DFT results

Cd8Te7Se in F-43m, holes
functional: HSE06 with spin–orbit coupling
S at carrier concentration 1e+18 cm⁻³ and T = 900 K: 616 μV K⁻¹
S at carrier concentration 1e+19 cm⁻³ and T = 900 K: 421 μV K⁻¹
S at carrier concentration 1e+20 cm⁻³ and T = 900 K: 230 μV K⁻¹
S at carrier concentration 1e+21 cm⁻³ and T = 900 K: 77 μV K⁻¹